Computed values

FeSi (iron monosilicide) [Pm3̄m, #221]
functional: DFT (r2SCAN)
αV/3 (300 K): 8.413 ppm/K
mean Gruneisen parameter ⟨γ⟩ (300 K): 2.009
heat capacity at constant pressure (300 K): 42.14 J/(mol K)
entropy at 298.15 K: 36.80 J/(mol K)
observed: FeSi (P213): linear thermal expansion coefficient = 12.7 10⁻⁶/K (293 to 1343 K), heat capacity = 11.6 cal/(mol K) (293 K), standard entropy = 11 cal/(mol K) (298 K)

BaMg3Au [Pm-3m]
functional: DFT (r2SCAN)
energy above the convex hull: 61 meV/atom
atomization energy per atom: 2.45 eV/atom
density of states at the Fermi level: 0.27 per eV per atom
bare Sommerfeld coefficient: 3.20 mJ/(mol K²)
mass density: 4.72 g/cm^3
DFT+SOC formation energy: -0.348 eV/atom

MgScNO [P4/mmm]
functional: DFT (r2SCAN)
entropy at 298.15 K: 60.72 J/(mol K)

glassy Zr₂₉.₅Ta₃.₃O₆₇.₂
functional: r2SCAN+rVV10
remark: a learned potential made the glass
phonon contribution to the entropy at 300 K: 2.27 k_B per atom
zero-point energy (ZPE): 68.7 meV/atom

CoNi [Pm3̄m, #221]
functional: PBEsol+DMFT
electronic specific heat coefficient: 56.54 mJ/(mol K²)

Sr3NiBi2O9 [P-3m1]
functional: PBEsol+DMFT
electronic specific heat coefficient: 3.12 mJ/(mol K²)

InNTi₂ [R3̄m, #166], in the Hf₂InN lattice
functional: PBEsol+DMFT
electronic specific heat coefficient: 9.260 mJ/(mol K²)

Zn4MnS5 [P3m1]
functional: DFT (r2SCAN)
phonon entropy Sph(50 K): 32 J/(mol K)
phonon entropy Sph(100 K): 96 J/(mol K)
phonon entropy Sph(200 K): 212 J/(mol K)
phonon entropy Sph(298 K): 298 J/(mol K)
phonon entropy Sph(600 K): 463 J/(mol K)
phonon entropy Sph(1000 K): 588 J/(mol K)